{"formula": "W2MoTe6", "sg": "P-6m2", "xc": "r2SCAN + SOC", "spin-orbit-induced spin splitting in the conduction band [meV]": 73}